We ran r2SCAN+U on MgMnF<sub>6</sub> in R-3, no. 148 and found that its basal-plane hole effective mass is 5.2 m_0 and its m<sub>h</sub>* along c is 4.5 m_0.
We ran r²SCAN on Sn<sub>6</sub>TaOF<sub>15</sub> in Cc, no. 9 and found that its m<sub>h</sub>* along c is 2.0 m_0, its hole effective mass along the a axis is 8.9 m_0 and its m<sub>h</sub>* along b is 20 m_0.